DFT results

We ran PBEsol on orthorhombic CsIn₃Br₄ (space group Cmmm, #65) and found that its unit cell volume is 595.9 Å³ and its number of formula units Z is 2.

When cubic TmGaF₆ (space group Fm3̄m, #225) is calculated with r2SCAN, the unit cell volume (Z = 4) is 516.8 Å³.

We ran PET-OMat-S (machine-learned potential) on trigonal In₄NAsSb₂ (space group P3m1, #156) and found that its unit cell volume is 234.9 Å³, its number of atoms in the cell is 8 and its volume per atom is 29.37 Å³.

We ran r2SCAN+rVV10 on orthorhombic SiCH₂Br₂ (space group C222₁, #20) and found that its unit cell volume (Z = 4) is 457.7 Å³.

We ran r2SCAN+rVV10 on orthorhombic ScB₃N₄ (space group Imm2, #44) and found that its unit cell volume (Z = 2) is 153.6 Å³.

We ran r2SCAN on triclinic BaAgPb₂F₈ (space group P1̄, #2) and found that its unit cell volume is 208.4 Å³ and its number of formula units Z is 1.

We ran r2SCAN+D3(BJ) on CaSbSe2F (space group P4/nmm) and found that its unit cell volume is 223.3 Å³ and its number of formula units Z is 2.

We ran r2SCAN+rVV10 on trigonal LaY₂Sb₃ (space group P3̄m1, #164) and found that its unit cell volume (Z = 1) is 187.5 Å³.